Rb2PtAs2 (Cmcm) was studied in r2SCAN meta-GGA, where its conventional cell volume (Z = 4) equals 619.0 Å³ and its volume per atom equals 30.95 Å³.